Simulation summary

With r2SCAN+D3(BJ), we obtain for monoclinic Nb9AlB17 (No. 8) (middle dopant–dopant configuration) (remark: doubtful: it includes the strain energy of another functional's geometry) a pairwise interaction energy ΔE_int (positive = repulsive) of -0.465 eV.
Calculations on HfIn7Bi8 (Imm2) (middle pair) with hybrid DFT (HSE06) (remark: doubtful: it includes the strain energy of another functional's geometry) yield a pairwise interaction energy ΔE_int (positive = repulsive) of -0.144 eV.
Calculations on Mg9AlPd4Cu2 (Cm) (middle pair) with rMS-RPBEl (remark: doubtful: it includes the strain energy of another functional's geometry) yield a pairwise interaction energy ΔE_int (positive = repulsive) of 0.014 eV.
Calculations on monoclinic Ta8Nb2C7S (No. 12) (middle dopant–dopant configuration) with PET-OMat-S (machine-learned potential) yield a pairwise interaction energy ΔE_int (positive = repulsive) of 0.029 eV.
Calculations on monoclinic In3Ga6As8Te (No. 8) (middle dopant–dopant configuration) with DFT (r2SCAN) (remark: doubtful) yield a pairwise interaction energy ΔE_int (positive = repulsive) of 0.247 eV.